Computed values

We ran DFT (r2SCAN) on La13Gd3O24 (P1) and found that its fully spin-polarised energy range at the top of the valence band is 0.04 eV and its CBM offset between the two spin channels is 0.00 eV.
When HfNbCAs (P-3m1) is calculated with DFT (r2SCAN), the (ρλ)_max (worst transport axis) is 32.2 ×10⁻¹⁶ Ω m².